Calculated properties

Formula; Space group; System; Theory; Remark; Result
SrRh2Ga3; Cmcm, No. 63; -; r²SCAN; -; bulk modulus 102 GPa
MnN2F4; C2/m, No. 12; -; r²SCAN+U+rVV10; -; "hole mass (along b) 2.7 m_e; hole mass (along a) 13 m_e"
BaPdO3; P63cm, No. 185; -; HSE06; -; "electronic permittivity 5.09; refractive index 2.26; birefringence 0.739; reflectance below the gap 0.149; electronic polarisability 10.4 Å³ per formula unit"
GaAs1−xPx (x = 0.125)/In0.1875Ga0.8125As0.625P0.375, pseudomorphic on GaAs(001); -; -; HSE06+SOC; -; "electron barrier from the first layer into the second -0.041 eV; hole barrier from the first layer into the second 0.101 eV; calculated first layer's gap 1.401 eV; calculated second layer's gap 1.461 eV"
α-Sr2VO4; -; -; r²SCAN+U; -; "vibrational free energy (50 K) 56 meV/atom; vibrational free energy (100 K) 54 meV/atom; vibrational free energy (200 K) 44 meV/atom; vibrational free energy (298 K) 24 meV/atom; vibrational free energy (600 K) -72 meV/atom; vibrational free energy (1000 K) -258 meV/atom"
La6BiSe3S2; C2/m, No. 12; -; r²SCAN+rVV10; -; "interband ε2 (3 eV) 4.0; interband ε2 (5 eV) 7.0"
La2Au4InGa3; P-4m2, No. 115; -; r²SCAN; -; "permittivity at 633 nm (ε1) -6.7; permittivity at 633 nm (ε2) 18"
ZrTa5C6; C2/m; -; r²SCAN; -; "states at Fermi level with spin-orbit coupling 0.30 per eV per atom; cohesive energy with spin-orbit coupling 8.15 eV/atom"
bilayer of GaSe; -; -; r²SCAN+rVV10; this method failed a lab check: work of separation; work of separation 0.238 J/m²
Mn3Co3Ga2; Pmmm, No. 47; -; r²SCAN; -; bulk modulus 103 GPa
KBSe3; Cc; -; HSE06; -; calculated band gap 2.33 eV
Ag2Cd2In2TeSe5; P1, No. 1; constrained to the Ag2Zn2In2TeSe5 lattice; PBEsol; -; lowest optical phonon at the zone centre (negative if imaginary) 13.55 cm⁻¹